DFT results

- tetragonal Fe<sub>2</sub>AgIn<sub>3</sub> (space group P4/mmm): optPBE-vdW (remark: another spin order may be lower) total magnetic moment per formula unit 4.40 μB
- CrNi3 (space group I4/mmm): r²SCAN total magnetic moment per formula unit 0.39 μB
- V4GeTe8 (space group F-43m): GGA-PBEsol total magnetic moment per formula unit 4.26 μB
- cubic SrLaFe<sub>2</sub>O<sub>6</sub> (space group Fm-3m): r²SCAN (remark: another spin order may be lower) total magnetic moment per formula unit 8.20 μB